Calculated properties

cesium dicyanamide (P1) | PBEsol | conventional cell volume 213.2 Å³ | number of formula units Z 2
Ga1 K2 Na1 P2 (Ibam) | HSE06 | cell volume (24 atoms) 613.2 Å³ | volume per atom 25.55 Å³
Ba2 I2 S1 (C2/m) | r²SCAN+D3(BJ) | unit-cell volume (Z = 2) 427.8 Å³ | volume per atom 42.78 Å³
zirconium nitride iodide (Pmmn) | PBE | unit cell volume 164.6 Å³ | number of atoms in the cell 6 | volume per atom 27.43 Å³